LaRhP<sub>2</sub> (space group R-3m, No. 166)
functional: r²SCAN
average Bader volume of La: 20.5 Å3
average Bader volume of Rh: 16.8 Å3
average Bader volume of P: 18.8 Å3

Ba<sub>3</sub>Sc<sub>2</sub>F<sub>12</sub> (space group P4/mbm, No. 127)
functional: r²SCAN
remark: without LO-TO splitting
top zone-centre optical mode: 507 1/cm

Ba5Bi2OTe (space group P4/mmm), holes
functional: HSE06 + SOC
thermoelectric power (TEP) at room temperature with doping of 1e+18 per cubic centimetre: 323 uV/K
thermoelectric power (TEP) at room temperature with doping of 1e+19 per cubic centimetre: 145 uV/K
thermoelectric power (TEP) at room temperature with doping of 1e+20 per cubic centimetre: 26 uV/K

MgMnSe<sub>2</sub>(100) surface (space group P-4m2, No. 115), top layer MnSe, then MgSe, from the bulk band edges
functional: r2SCAN+rVV10
surface ionization potential (IP): 6.32 eV

Sr<sub>2</sub>Au<sub>3</sub>Al<sub>4</sub>Sb (space group P-4m2, No. 115)
functional: r²SCAN
width of the energy range where the principal components of Re ε differ in sign: 0.00 eV
average interband ε₂ between 800 and 2500 nm: 43

V<sub>3</sub>O<sub>2</sub>F<sub>5</sub> (space group Immm, No. 71), at a temperature of 300 K
functional: r2SCAN+U
phonon frequency below which 50% of the heat is carried for a grain size of 100 nm: 70 1/cm
phonon frequency below which 90% of the heat is carried for a grain size of 100 nm: 250 1/cm

Ti3TaC (space group Pm-3m)
functional: HSE06
lowest optical phonon frequency at Γ (imaginary shown as negative): 99.80 1/cm

MgAu<sub>2</sub>SiS<sub>2</sub>Se<sub>2</sub> (space group C2, No. 5)
functional: LDA
calculated energy gap: 1.62 eV

GaGeI (space group Cmcm, No. 63)
functional: r2SCAN+rVV10
mean energy of the filled germanium 4p states measured from the valence band edge: -3.46 eV
electron occupation of the 5p subshell per iodine atom: 5.1
mean energy of the filled iodine 5p states measured from the valence band edge: -3.65 eV

Cu<sub>6</sub>NbO<sub>8</sub> (space group I422, No. 97)
functional: r²SCAN
largest site-resolved magnetic moment: 0.45 μB
μ<sub>0M</sub>: 0.00 T
abs(P(E<sub>F</sub>)): 0.00 %
magnetic energy difference ΔE = E<sub>other</sub> − E<sub>FM</sub> (lowest-energy other order): -40 meV per magnetic atom

BaLaZn<sub>3</sub>In (space group P3m1, No. 156)
functional: r²SCAN
D(E) averaged from about 0.4 eV below to about 0.4 eV above E<sub>F</sub>: 0.668 states/eV per atom
maximum phonon frequency at Γ (simulation cell): 165.7 1/cm

V<sub>6</sub>GeSi (space group Pm-3, No. 200)
functional: r2SCAN + SOC
V orbital moment for magnetization along the a axis: -0.003 μB

Y<sub>4</sub>MgZn<sub>2</sub>Al (space group R-3m, No. 166)
functional: r²SCAN
V/N: 24.1 Å³/atom

CaAuPdGe<sub>2</sub> (space group I-4m2, No. 119)
functional: PBEsol+DMFT
largest lasting magnetic moment of any d shell in the paramagnetic regime: 0.001 μB
largest instantaneous d-shell magnetic moment: 0.679 μB
quasiparticle mass renormalisation: 1.006

C<sub>17</sub>H<sub>13</sub>NO<sub>4</sub>Ti (space group P2<sub>1</sub>, No. 4)
functional: r2SCAN+rVV10
hole effective mass along b: 5.9 m0
hole eff. mass (a direction): 7.9 m0

DyGaO<sub>3</sub> (space group Pnma, No. 62), at a temperature of 300 K
functional: r²SCAN
median mean free path Λ of thermal energy carriers: 59 nm
v<sub>median</sub> of heat-carrying phonons: 3.0 km/s
κ-weighted median phonon relaxation time: 16 ps

ZnWO<sub>4</sub> (010) covered by Tl (0001)
functional: r2SCAN+rVV10
remark: this method failed a lab check: a work of adhesion's change between two substrates
interface separation energy: 0.49 J/m2
adhesion work (no more than twice the surface energy of the metal): 0.49 J/m2
Young–Dupré contact angle: 88 deg

4Hb-TaS<sub>2</sub> (space group P6<sub>3</sub>/mmc, No. 194), ε<sub>biax</sub> = +1% in the (0001) plane
functional: r2SCAN+D3(BJ)
D(E) averaged from about 0.4 eV below to about 0.4 eV above E<sub>F</sub>: 0.521 states/eV per atom
strain-induced change in total energy: 2.968 meV per atom
average in-plane normal stress (+ tensile, − compressive): 2.454 GPa

In<sub>3</sub>GaP<sub>4</sub> (space group P-43m, No. 215), P antisite on the Ga site
functional: r2SCAN with HSE06 band edges
no-phonon line energy for hole trapping by the defect in charge state +1: 0.92 eV
relaxation energy for hole capture in charge state +1: 0.22 eV
average phonon energy for hole capture in charge state +1: 33 meV
lower limit of the Huang-Rhys parameter for hole capture at q = +1: 6.5
classical barrier height E<sub>b</sub> for nonradiative h⁺ capture at q = +1: 0.57 eV
PL band maximum ħω_max for radiative capture of a VBM hole in charge state +1: 0.70 eV

Bi<sub>2</sub>MgF<sub>12</sub> (space group P-1, No. 2), holes
functional: r2SCAN + SOC
remark: The holes are so heavy that they may hop rather than move in bands, which the calculation assumes
thermoelectric power (TEP) at room temperature with doping of 1e+18 per cubic centimetre: 769 uV/K
thermoelectric power (TEP) at room temperature with doping of 1e+19 per cubic centimetre: 570 uV/K
thermoelectric power (TEP) at room temperature with doping of 1e+20 per cubic centimetre: 373 uV/K
thermoelectric power (TEP) at room temperature with doping of 1e+21 per cubic centimetre: 182 uV/K

D019 WIr<sub>3</sub>(10-11) surface (space group P6<sub>3</sub>/mmc, No. 194), top layer 2 Ir, then WIr
functional: r²SCAN
E<sub>vac</sub> − E<sub>F</sub>: 4.89 eV

PdSO<sub>4</sub> (space group C2/c, No. 15), substitutional Cl on the O site, 8f site at (0.01, 0.22, 0.09)
functional: r2SCAN with HSE06 band edges
(+/0) charge transition level above the VBM: 1.59 eV
(+/0) charge transition level below the CBM: 1.56 eV
(0/-) charge transition level above the VBM: 2.09 eV
(0/-) charge transition level below the CBM: 1.06 eV

SrLaPd2Ge4 (space group Amm2)
functional: r²SCAN
V<sub>zz</sub>(Sr): 2.08 ×10²¹ V/m²
η<sub>Q</sub>(Sr): 0.43
magnitude of the Sr quadrupole coupling constant: 15.3 MHz
highest Sr NQR frequency: 2.52 MHz
V<sub>zz</sub>(La): 4.53 ×10²¹ V/m²
η<sub>Q</sub>(La): 0.76

SnWSe<sub>2</sub>Te<sub>2</sub> (space group P3m1, No. 156)
functional: SCAN
remark: doubtful: it includes the strain energy of another functional's geometry
formation energy per atom: -0.05 eV/atom